| compound | space group | functional | C$_{abs}$/V of a small sphere in water (400–700 nm) [μm²/μm³] | C$_{abs}$/V of a small sphere in water (700–1350 nm) [μm²/μm³] |
|---|---|---|---|---|
| Mg5Pd6Sn | Cmmm | r2SCAN | 34 | 2.7 |
| AuPt$_{3}$CaB | P6/mmm, No. 191 | r2SCAN | 18 | 4.2 |
| Y2Zn6Al | C2/m | r2SCAN | 15 | 4.8 |
| CrMoTa$_{2}$ | P4/mmm, No. 123 | r2SCAN | 11 | 5.1 |
| Al$_{4}$AuBa$_{2}$Si$_{3}$ | P$\bar{4}$m2, No. 115 | r2SCAN | 14 | 4.6 |
| SnInMg$_{2}$Ba | P4/nmm, No. 129 | r2SCAN | 12 | 8.3 |
| Zn$_{2}$IrMg$_{4}$ | R$\bar{3}$m, No. 166 | r2SCAN | 16 | 4.6 |
| Au$_{3}$V | P4/mmm, No. 123 | r2SCAN | 15 | 4.6 |
| Mo$_{2}$NbGe$_{6}$ | C222, No. 21 | r2SCAN | 7.5 | 2.4 |
| RhPtS$_{4}$ | C2/m, No. 12 | r2SCAN+rVV10 | 11 | 6.8 |
| Ca3Ag2Au | Cmmm | r2SCAN | 45 | 7.2 |
| Bi$_{2}$AgF$_{11}$ | Ibam, No. 72 | r2SCAN | 22 | 9.1 |